r²SCAN predicts that Y4Al2O [I4/mmm] has a density of 4.19 g/cm³, an energy above competing phases of 81 meV/atom, a cohesive energy of 4.91 eV/atom and a states at Fermi level of 0.33 per eV per atom.
r²SCAN predicts that a random solid solution of Sn0.75Y0.25MgCu4 [F-43m] has a mean nearest neighbour distances (Y–Mg) of 3.14 Å, a mean nearest neighbour distances (Y–Cu) of 2.94 Å, a mean nearest neighbour distances (Sn–Mg) of 3.02 Å and a mean nearest neighbour distances (Sn–Cu) of 2.92 Å.
HSE gives Ho3Au3Sb4 [I-43d] (remark: 4f levels left out) a calculated least direct gap of 1.14 eV, a calculated band gap with spin-orbit coupling of 0.87 eV and a calculated least direct gap with spin-orbit coupling of 1.02 eV.
r2SCAN + spin-orbit coupling predicts that elpasolite (K2NaAlF6) has a r2SCAN gap with the coupling of 8.18 eV.